formula & space group & case & functional & remark & result \\
\hline
Cd$_{x}$Mg$_{1-x}$SiAs$_{2}$ (x = 0.357) & I$\bar{4}$2d, tetragonal & random solid solution & HSE06 hybrid DFT & - & theoretical energy gap including spin-orbit interaction 1.74 eV \\
KBiGeTe3 & P3m1 & - & r2SCAN shifted to the HSE06 gap + spin-orbit coupling & - & ordinary refractive index at 589 nm 5.41; refractive index along the c axis at 589 nm 5.59 \\
3R-WS2 & R3m & Ta on W's site & HSE06 hybrid DFT & - & charge-state transition level (1-/0) referenced to the VBM 0.09 eV; charge-state transition level (1-/0) under the CBM 1.51 eV \\
alpha-calcium pentafluoroaluminate & - & (11$\bar{2}$) surface plane, terminated by F over F and F & r2SCAN meta-GGA & - & E$_{surf}$ 0.51 J m⁻² \\
Ta-Nb-Pd compound TaNb$_{2}$Pd$_{8}$ & C2/m, monoclinic & - & r2SCAN meta-GGA & - & DOS(E$_{F}$) 0.69 per eV per atom \\
sodium cobalt iridium sulfide Na$_{4}$CoIr$_{3}$S$_{8}$ & R$\bar{3}$m, rhombohedral & - & r2SCAN meta-GGA & - & effective mass of electrons in the (001) plane 0.69 mₑ; effective electron mass in the c direction 0.98 mₑ \\
ordered AgGa$_{0.5}$Al$_{0.5}$Se$_{2}$ & I$\bar{4}$, tetragonal & point defect H$_\text{i}$, under the most favorable growth conditions for the defect & r2SCAN+rVV10 with HSE06 band edges & - & defect formation energy at the valence band maximum (q = +1) 0.72 eV; defect formation energy at the valence band maximum (q = -1) 3.31 eV \\
Sc-Zn-Ni-In compound ScZnNiIn & F$\bar{4}$3m, cubic & - & HSE06 hybrid DFT & - & softest optical mode frequency at q = 0 (negative if unstable) 102.0 cm^-1 \\
Fe2BC & Amm2 & - & GGA-PBEsol & - & softest optical mode frequency at q = 0 (negative if unstable) 244.2 cm^-1 \\
Ca-Pd-Al compound CaPdAl$_{3}$ & Pnma, orthorhombic & - & r2SCAN meta-GGA & - & magnitude of e²qQ/h at the Pd site 37.3 MHz; maximum palladium nuclear quadrupole resonance (NQR) frequency 10.5 MHz \\
cesium bismuth oxide Cs$_{4}$Bi$_{2}$O$_{5}$ & Cm, monoclinic & - & r2SCAN+rVV10 & - & m$_{h}$ at 3° to [001] 4.6 mₑ; hole eff. mass (b direction) 8.7 mₑ; effective mass of holes at 3° to the bc-plane normal 19 mₑ \\
La-Ir-Sn compound La$_{2}$IrSn$_{8}$ & P4/mmm, tetragonal & - & r2SCAN meta-GGA & - & bandwidth of hyperbolic dispersion 0.00 eV; avg. Im ε$_{inter}$ for λ from 800 to 2500 nm 62 \\
film of TaC on SiGe (001) & - & - & r2SCAN with HSE06 band edges & this method failed its lab check & Schottky barrier height for electrons 0.66 eV; Schottky barrier height for holes 0.38 eV \\
KBe3VF9 & P-6c2 & - & r2SCAN+U & - & electric field gradient V$_{zz}$ at K 2.03 ×10²¹ V/m²; K quadrupolar asymmetry parameter η$_{Q}$ 0.00; magnitude of e²qQ/h at the K site 2.95 MHz; maximum potassium nuclear quadrupole resonance (NQR) frequency 1.48 MHz; electric field gradient V$_{zz}$ at Be 0.21 ×10²¹ V/m²; Be quadrupolar asymmetry parameter η$_{Q}$ 0.76 \\
CuGa$_{x}$Fe$_{1-x}$S$_{2}$ (x = 0.75) & I$\bar{4}$2d, tetragonal & random solid solution & r2SCAN meta-GGA & - & V/N 18.5 Å^3/atom \\
LaSb$_{3}$Te$_{6}$ & P2$_{1}$/m, monoclinic & point defect Mg$_\text{La}$, under the most favorable growth conditions for the defect & r2SCAN+rVV10 with HSE06 band edges & - & defect formation energy at mid-gap 0.53 eV \\
Zr-Pd-Al compound Zr$_{4}$PdAl & I422, tetragonal & - & r2SCAN meta-GGA & - & reflectance (λ = 450 nm) 56 %; reflectance (λ = 550 nm) 58 %; reflectance (λ = 633 nm) 59 %; reflectance (λ = 650 nm) 60 % \\
La-Y-Sc compound La$_{2}$Y$_{3}$Sc & C2/c, monoclinic & - & r2SCAN meta-GGA & - & formation enthalpy 0.09 eV per atom \\
TaMoN & P4/nmm & at 600 K & r2SCAN meta-GGA & metallic, and in good metals electrons carry most of the heat; by PBEsol + spin-orbit coupling, their part is 63 W/(m K) at 300 K; the lattice part leaves out scattering by electrons, so may be too high & lattice thermal conductivity 19 W m⁻¹ K⁻¹; lattice thermal conductivity κ$_{pure}$ of isotopically pure material 22 W m⁻¹ K⁻¹; lattice thermal conductivity at a grain size of 100 nm 13 W m⁻¹ K⁻¹; phonon thermal diffusivity D$_{ph}$ 6.1 mm²/s; volumetric heat capacity at constant volume 3.17 MJ/(m³ K); heat-capacity-weighted anharmonic phonon linewidth as a percentage of frequency 0.66 \\
Ca$_{2}$Bi$_{2}$O$_{2}$Se$_{3}$ & C2/m, monoclinic & - & r2SCAN meta-GGA & elastically unstable & stiffness matrix element C$_{11}$ 50.9 GPa; stiffness matrix element C$_{12}$ 21.7 GPa; stiffness matrix element C$_{13}$ 33.5 GPa; stiffness matrix element C$_{22}$ 98.7 GPa; stiffness matrix element C$_{23}$ 26.8 GPa; stiffness matrix element C$_{33}$ 83.6 GPa \\
CsCr5S8 & C2/m & - & HSE06 hybrid DFT & - & theoretical minimum direct band gap 2.07 eV \\
La-Y-Al compound LaYAl$_{3}$ & Cmcm, orthorhombic & - & r2SCAN meta-GGA & - & formation enthalpy -0.49 eV per atom \\
francium holmium silver bromide Fr$_{2}$HoAgBr$_{6}$ & Fm$\bar{3}$m, cubic & - & r2SCAN+rVV10 & - & m$_{e}$* 0.30 mₑ \\
Ti-Ru-Ga compound TiRu$_{5}$Ga$_{4}$ & P4/mmm, tetragonal & - & r2SCAN meta-GGA & - & ε$_{2}$ at 3 eV excluding the intraband (Drude) term 18; ε$_{2}$ at 5 eV excluding the intraband (Drude) term 8.2 \\